With r2SCAN, we obtain for tetragonal Ba$_2$Cu$_2$Cm$_2$Ti$_2$O$_{11}$ [P4/mmm, #123] a unit cell volume of 240.5 Å³, a number of atoms in the cell of 19 and a volume per atom of 12.66 Å³.
Calculations on GeMg2S4Zn [P4mm, no. 99] with PET-OMAD-S (machine-learned potential) yield a cell volume V (8 atoms) of 139.3 Å³.
Calculations on tetragonal RhCoAl$_2$ [P4/mmm, #123] with PBEsol yield a conventional cell volume (4 atoms) of 49.32 Å³.
Calculations on ScTaO4 [Pbcn] with r2SCAN yield a unit cell volume (24 atoms) of 276.0 Å³.
Calculations on tetragonal SrCaAuSb [I$\bar{4}$m2, #119] with PBEsol yield a unit-cell volume of 219.0 Å³ and a number of formula units Z of 2.
With HSE06, we obtain for orthorhombic LaAg$_2$Si$_2$ [Fmmm, #69] a unit cell volume of 395.2 Å³ and a number of atoms in the cell of 20.
Calculations on orthorhombic Li$_2$MnGeO$_4$ [Pmn2$_1$, #31] with r2SCAN+U yield a unit cell volume of 178.1 Å³ and a number of formula units Z of 2.
Calculations on orthorhombic Y$_3$AsTe$_2$Cl$_2$ [Cmmm, #65] with r2SCAN+rVV10 yield a volume of the unit cell (16 atoms) of 472.8 Å³ and a volume per atom of 29.55 Å³.
Calculations on Ca3ReO6 [P21/c] with r2SCAN yield a volume of the unit cell (20 atoms) of 255.4 Å³ and a volume per atom of 12.77 Å³.
Calculations on hexagonal YZnGa [P6$_3$mc, #186] with MS-B86bl yield a unit-cell volume of 120.2 Å³, a number of atoms in the cell of 6 and a volume per atom of 20.03 Å³.
With PBEsol, we obtain for orthorhombic FeCoPtMn [Pmmm, #47] (remark: not the ground state) a conventional cell volume (4 atoms) of 47.13 Å³.
Calculations on L1₂-ordered AgPt$_3$ with PBEsol yield a cell volume (Z = 1) of 61.21 Å³ and a volume per atom of 15.30 Å³.
Calculations on monoclinic OsAsSe [P2$_1$/c, #14] with r2SCAN yield a unit cell volume (12 atoms) of 215.9 Å³.
Calculations on hexagonal LiMg$_3$In$_2$ [P$\bar{6}$2m, #189] with r2SCAN yield a unit cell volume of 132.6 Å³ and a number of formula units Z of 1.
Calculations on orthorhombic Ni$_5$Hg [Cmmm, #65] with HSE06 (remark: doubtful: the cell isn't fully relaxed) yield a cell volume (12 atoms) of 160.9 Å³ and a volume per atom of 13.41 Å³.
With PET-OMat-S (machine-learned potential), we obtain for hexagonal Au$_2$Al [P6$_3$/mmc, #194] a unit cell volume (Z = 2) of 101.7 Å³.
With revPBE, we obtain for zincblende SiGe a volume of the conventional unit cell of 179.7 Å³ and a number of formula units Z of 4.
With r2SCAN, we obtain for orthorhombic Fe$_5$B$_6$ [Cmmm, #65] a unit cell volume of 173.1 Å³ and a number of formula units Z of 2.
Calculations on zirconium thallium carbide MAX phase with r2SCAN+rVV10 yield a conventional cell volume of 146.9 Å³ and a number of formula units Z of 2.
Calculations on K2HgUI6 [R3] with r2SCAN+U yield a conventional cell volume (hexagonal axes) of 1543 Å³ and a number of atoms in the cell of 30.
Calculations on Na2Al2(PO4)2(SO4) [Cc] with r2SCAN+rVV10 yield a unit-cell volume of 854.2 Å³ and a number of formula units Z of 4.
With r2SCAN+D3(BJ), we obtain for Rb2LiMoF6 [Fm-3m] a unit-cell volume (Z = 4) of 567.5 Å³.
Calculations on cubic Ca$_6$Al$_7$O$_{16}$ (C12A7 electride) [I$\bar{4}$3d, #220] with r2SCAN yield a conventional cell volume of 1726 Å³ and a number of atoms in the cell of 116.
Calculations on hexagonal LaAlSi [P$\bar{6}$m2, #187] with r2SCAN yield a unit cell volume of 69.35 Å³ and a number of formula units Z of 1.